DFT results

r²SCAN gives HfRuSi (P$\bar{6}$2m) an electrons per atom (filled shells, Hf 5d) of 3.1, a band centre from the Fermi level (filled shells, Hf 5d) of -3.09 eV, an electrons per atom (filled shells, Ru 4d) of 7.4, a band centre from the Fermi level (filled shells, Ru 4d) of -2.89 eV, an electrons per atom (filled shells, Si 3p) of 2.9 and a band centre from the Fermi level (filled shells, Si 3p) of -3.94 eV.
r²SCAN gives yttrium oxytelluride (P6$_{3}$/mmc) an electrons per atom (filled shells, Te 5p) of 4.7 and a band centre from the valence band top (filled shells, Te 5p) of -2.57 eV.